r2SCAN meta-GGA predicts that NiRhIO6 [P-31c, #163] has an energy above hull of 71 meV/atom, a cohesive energy of 3.81 eV/atom, a density of 6.52 g/cm³ and a formation energy with spin-orbit coupling of -0.651 eV/atom. r2SCAN+rVV10 predicts that K2MnSe2 [Ibam, #72] has a nearest neighbours (Mn–Se) of 2.53 Å and a nearest neighbours (K–Se) of 3.27 Å. r2SCAN meta-GGA predicts that Ti3Pd4Sn2 [P-3m1, #164] has a reflectance (450 nm) of 47 %, a reflectance (550 nm) of 48 %, a reflectance (633 nm) of 49 % and a reflectance (650 nm) of 50 %. r2SCAN meta-GGA gives CrB-type LaGa [Cmcm] a volume of 28.0 Å³/atom.